{"formula": "NaZn₄As₃", "sg": "R3̄m, rhombohedral", "xc": "GGA-PBEsol", "electron-phonon coupling λ with 0.1 holes per atom": 0.46, "logarithmic mean energy of the phonons that couple with 0.1 holes per atom [meV]": 8.8, "superconducting temperature by anisotropic theory with 0.1 holes per atom [K]": 0.8, "superconducting temperature with 0.1 holes per atom [K]": 0.7}